DFT results

Crystal, Space group, System, Functional, ε_zz (z normal to the (0001) plane) [%]
trigonal InAlB₂P₄, P3m1, -3% biaxial strain parallel to (0001), r2SCAN, 1.020
rhombohedral InTe, R3m, -3% biaxial strain parallel to (0001), r2SCAN+D3(BJ), 2.196